Simulation summary

formula  space group  theory  result
CdBe4SSe4  Imm2  vdW-DF2  unit cell volume 397.5 Å³; number of atoms in the cell 20
NbAsP  C2/m  PBE  unit cell volume 207.7 Å³; number of formula units Z 4
Si3GeSn2  P3m1  rev-vdW-DF2  conventional cell volume 153.2 Å³; number of atoms in the cell 6
Ga3AlN4  Pmn21  HSE06  unit cell volume 177.9 Å³; number of atoms in the cell 16; volume per atom 11.12 Å³
NbHfO4  R-3m  PBE  volume of the unit cell (hexagonal axes, Z = 3) 193.5 Å³; volume per atom 10.75 Å³
Sc4In2AsTe  Cmmm  PET-OMat-S (machine-learned potential)  unit cell volume 390.4 Å³; number of atoms in the cell 16
delafossite copper(I) gallium oxide  -  PBEsol  unit cell volume (hexagonal axes) 131.3 Å³; number of formula units Z 3
SnRh6Ti3Ge2  Immm  r2SCAN  volume of the unit cell 349.5 Å³; number of formula units Z 2
Al3ScN4  Pm  PBEsol  volume of the conventional unit cell 90.54 Å³; number of formula units Z 1
cesium hexachlorostannate(IV)  P-3m1  PBE  unit cell volume 311.8 Å³; number of atoms in the cell 9
Mo4Ti5  P-3m1  r2SCAN  conventional cell volume (Z = 1) 144.7 Å³
BaMgF2Br2  Cm  PBE  cell volume 581.8 Å³; number of formula units Z 4